Calculated properties

r2SCAN run on Sc5Pt4Ge6 (space group Immm) finished: hyperbolic bandwidth = 0.00 eV, C* = 1, L* = 75.3, red–green coordinate a* = 1, color coordinate b* = 0.0, minimum ħω_p over polarizations = 1.59 eV
r2SCAN run on PdCu3Be4 (space group I4/mmm) finished: hyperbolic bandwidth = 0.00 eV, C* = 16, L* = 96, red–green coordinate a* = -3, color coordinate b* = 15, minimum ħω_p over polarizations = 8.44 eV
r2SCAN+rVV10 run on Ba2Ni2Ir (space group R-3m) finished: hyperbolic bandwidth = 0.07 eV, C* = 4, L* = 74, red–green coordinate a* = 3, color coordinate b* = -3, minimum ħω_p over polarizations = 1.49 eV
r2SCAN run on 4Hb-TaS2 finished: hyperbolic bandwidth = 0.39 eV, C* = 6, L* = 56, red–green coordinate a* = 2, color coordinate b* = 6, minimum ħω_p over polarizations = 1.07 eV